DFT results

## ThTe2I2 (space group C2/m), (110) surface plane, top layer I, then Te
r2SCAN+rVV10 results
surface energy per unit area: 0.30 J m-2

## RbKCdO2 (space group I4mm), (110) surface plane, 8.5-Å-thick slab
WC results
remark: doubtful: it includes the strain energy of another functional's geometry
surface energy per unit area: 0.25 J m-2

## Rh6Al2B (space group Fm-3m), (111) surface plane, 13.5-Å-thick slab
r2SCAN+SOC results
surface energy per unit area: 2.00 J m-2

## LaIrIn2 (space group Cmcm), (112) surface plane
DFT-r2SCAN results
surface energy per unit area: 0.89 J m-2

## AgScSe2 (space group R3m), (10-11) surface plane
DFT-r2SCAN results
surface energy per unit area: 0.46 J m-2

## Sc2NiBi2 (space group R3m), (0001) surface plane, without spin polarization
r2SCAN+rVV10 results
surface energy per unit area: 1.31 J m-2

## Ti3W2B4C3 (space group P-6m2), (20-21) surface plane
DFT-r2SCAN results
surface energy per unit area: 3.52 J m-2

## C15 ZrFe2 (space group Fd-3m), (111) surface
DFT-r2SCAN results
surface energy per unit area: 2.42 J m-2